{"compound": "chromium oxide (CrO₂)", "space_group": "Pnma", "method": "DFT-HSE06", "phonon mean free path at 50% cumulative lattice thermal conductivity at 300 K (BTE, HSE06) [nm]": 52.4, "Γ_4ph/Γ_total of heat-carrying modes (300 K, BTE, HSE06) [%]": 2.6}